Calculated properties

With DFT-PBEsol, we obtain for cadmium mercury telluride (CdHg2Te3) (C222) a cell volume V (Z = 4) of 849.6 Å³.
Calculations on nickel germanide (Ni3Ge4) (R-3m) with DFT (r2SCAN) yield a volume of the conventional unit cell (hexagonal axes, 21 atoms) of 300.8 Å³.
Calculations on Fe3Ni2 (I4/mmm) with hybrid DFT (HSE06) yield a conventional cell volume of 118.2 Å³ and a number of formula units Z of 2.
Calculations on rubidium calcium tin bromide (Rb2CaSnBr6) (P4/mmm) with DFT-PBE yield a cell volume V of 391.9 Å³ and a number of atoms in the cell of 10.
Calculations on V4B6O15 (R3) with PBE+U yield a unit cell volume (hexagonal axes) of 876.8 Å³, a number of atoms in the cell of 75 and a volume per atom of 11.69 Å³.
Calculations on ClInS4Sb2 (C2/m) with r2SCAN+rVV10 yield a unit-cell volume (32 atoms) of 778.6 Å³.
Calculations on Ga3InN4 (P-43m) with PET-OMat-S (machine-learned potential) yield a cell volume (8 atoms) of 102.2 Å³.
Calculations on brannerite-type MgO6V2 (C2/m) with r2SCAN+D3 yield a unit cell volume (Z = 2) of 196.6 Å³ and a volume per atom of 10.92 Å³.
With DFT (r2SCAN), we obtain for gadolinium zinc oxide (Gd2Zn2O5) (Pnma) a unit cell volume of 466.6 Å³, a number of formula units Z of 4 and a volume per atom of 12.96 Å³.
Calculations on cesium rubidium palladium carbide (CsRbPdC2) (P3m1) with r2SCAN+rVV10 yield a unit-cell volume of 136.7 Å³ and a number of atoms in the cell of 5.
With DFT-PBE, we obtain for lead niobium tin oxide (Pb2NbSnO6) (P4/mmm) a unit cell volume of 143.3 Å³ and a number of formula units Z of 1.
With DFT-PBEsol, we obtain for calcium tantalum oxide (Ca2Ta2O7) (P21) a conventional cell volume (Z = 4) of 556.8 Å³.
Calculations on Fe2Ni (P-3m1) with EAM (force field) yield a unit cell volume (3 atoms) of 32.95 Å³.
Calculations on S4SiSr2 (P21) with r2SCAN+rVV10 yield a cell volume V of 338.1 Å³ and a number of formula units Z of 2.
Calculations on yttrium rhodium silicide (YRh2Si2) (I4/mmm) with DFT (r2SCAN) yield a volume of the unit cell of 162.3 Å³ and a number of atoms in the cell of 10.
Calculations on potassium rubidium beryllium phosphide (KRb3BeP2) (R3m) with DFT (LDA) yield a unit cell volume (hexagonal axes, 21 atoms) of 676.0 Å³.